Simulation summary

compound & space group & functional & ratio of absorption cross-section to particle volume for a small sphere suspended in water at wavelengths of 400 to 700 nm [μm²/μm³] & ratio of absorption cross-section to particle volume for a small sphere suspended in water at wavelengths of 700 to 1350 nm [μm²/μm³] \\
\hline
VW$_2$Mo$_2$ & C2/m & r²SCAN & 10 & 4.0 \\
YMgCuAu & F$\bar{4}$3m & r²SCAN & 32 & 3.7 \\
V$_2$MoCr & R$\bar{3}$m & r²SCAN & 8.6 & 3.9 \\
ScRh$_3$Al$_2$ & P$\bar{3}$m1 & r²SCAN & 17 & 5.1 \\
YAgZn$_{10}$ & Pmmm & r²SCAN & 11 & 4.8 \\
Pd$_9$In$_2$Te & P4/mmm & r²SCAN & 14 & 3.6 \\
LuPt2Si2 & P4/nmm & r²SCAN & 20 & 8.1 \\
Fe$_2$TiGe & P4/mmm & r²SCAN & 15 & 5.1 \\
La$_3$RuTl & P6$_3$/m & r²SCAN & 15 & 4.3 \\
RhPdSn & Pnma & r²SCAN & 20 & 5.0 \\
Fe$_2$Rh$_3$Pt$_2$ & Cmmm & r²SCAN & 9.2 & 2.3 \\
Ca$_2$Bi$_4$Sb & I4/mmm & r2SCAN+rVV10 & 24 & 2.6 \\